Computed values

F6ReV (P4/mmm, no. 123), double counting: following, kelvin: 600 by PBEsol+DMFT at 600 K → magnetic ions' share of the states at the poorer edge of the gap by DMFT, taken as 0 if there is no gap or a wide band sets it 0.0 %
calcite-type titanium borate, double counting: following, kelvin: 600 by PBEsol+DMFT at 600 K → magnetic ions' share of the states at the poorer edge of the gap by DMFT, taken as 0 if there is no gap or a wide band sets it 92 %
YCrO3 (yttrium chromite) (Pnma, no. 62), double counting: following, kelvin: 600 by PBEsol+DMFT at 600 K → magnetic ions' share of the states at the poorer edge of the gap by DMFT, taken as 0 if there is no gap or a wide band sets it 78 %, mean lasting moment of the Cr atoms by DMFT 2.9 μB
B2Li2Mn3O7 (Cc, no. 9) by PBEsol+DMFT at 600 K → magnetic ions' share of the states at the poorer edge of the gap by DMFT, taken as 0 if there is no gap or a wide band sets it 0.0 %
Tl2Ba2CuO6 (I4/mmm), double counting: following, kelvin: 600 by PBEsol+DMFT at 600 K → magnetic ions' share of the states at the poorer edge of the gap by DMFT, taken as 0 if there is no gap or a wide band sets it 0.0 %